Pa2CuAu3 [Pmm2] by r2SCAN meta-GGA -> cell volume V (6 atoms) 122.8 Å³
ZnHfF6 [R-3] by r2SCAN+rVV10 -> cell volume V (hexagonal axes, 24 atoms) 318.5 Å³
Ru2Ir [Cmcm] by DFT (PBEsol) -> cell volume V 325.9 Å³, number of formula units Z 8, volume per atom 13.58 Å³
O3-NaCoO2 [R-3m] by r2SCAN meta-GGA -> cell volume V (hexagonal axes, 12 atoms) 111.3 Å³, volume per atom 9.276 Å³
Ba2CaTeO6 [I4/m] by SCAN (remark: doubtful) -> cell volume V (Z = 2) 296.8 Å³, volume per atom 14.84 Å³
Ga7AlAs6Sb2 [Pm] by GFN1-xTB (tight binding) -> cell volume V (16 atoms) 398.5 Å³
CoAs2 [Pa-3] by PET-OMat-S (machine-learned potential) -> cell volume V (12 atoms) 190.1 Å³
CsPbI2Br [P4/mmm] by DFT-LDA -> cell volume V 220.4 Å³, number of formula units Z 1
CsLiMgH4 [P63mc] by r2SCAN meta-GGA -> cell volume V 841.1 Å³, number of formula units Z 8
Sr3SeTe2 [P-3m1] by DFT-LDA -> cell volume V (Z = 1) 196.4 Å³
BiPdTe [P213] by r2SCAN+rVV10 -> cell volume V (Z = 4) 299.2 Å³
CuSiO3 [Pbam] by r2SCAN+U -> cell volume V 458.4 Å³, number of formula units Z 8